Simulation summary

Task: estimate the r²SCAN result for Rh2NiZr in P4/mmm, No. 123.
Answer: reflectivity at 450 nm 60 %, reflectivity at 550 nm 56 %, reflectivity at 633 nm 49 % and reflectivity at 650 nm 48 %

Q: What does r²SCAN+D4 give for zircon-type yttrium(III) phosphate (remark: the highest polar mode's)?
A: The zone-center TO phonon frequency is 1063 1/cm.

Q: What does GGA-PBEsol give for IrCaGe3 in I4mm, No. 107?
A: The single-crystal elastic constant C33 is 161.4 GPa, the single-crystal elastic constant C44 is 32.52 GPa, the orientationally averaged unscreened plasma frequency is 4.130 eV, the ab-plane unscreened plasma frequency is 3.747 eV, the Drude plasma frequency for light polarized along c is 4.806 eV and the direction-averaged ρλ is 18.95 10⁻¹⁶ Ω m².

Q: What does r²SCAN give for Au6RhHf2 in C2/m, No. 12?
A: The unscreened intraband plasma energy is 3.87 eV, the lowest unscreened intraband plasma energy over electric-field directions is 3.13 eV, the lowest plasmon energy is 11.72 eV, the absorptance averaged over the solar spectrum in the opaque limit is 46 %, the daylight transmission at 10 nm thickness is 21 % and the energy width ΔE of the hyperbolic window is 0.00 eV.

Task: estimate the HSE06 result for Sn3Eu5S12 in Pmc2_1, No. 26.
Answer: computed single-spin-channel band gap 1.73 eV

Task: estimate the r²SCAN+D4 result for TlLiCa3O4 in Cm.
Answer: relative permittivity εr (electronic contribution, averaged over directions) 4.161 and zero-frequency electronic refractive index (directional average) 2.040

Q: What does r²SCAN give for InMn3C in Pm-3m, No. 221?
A: The G-modulus is 69 GPa and the Young's modulus (Y) is 172 GPa.

Q: What does r²SCAN give for pyrochlore gadolinium hafnate?
A: The mean force-constant self-term for Gd is 165 N/m, the mean force-constant self-term for Hf is 369 N/m and the mean force-constant self-term for O is 195 N/m.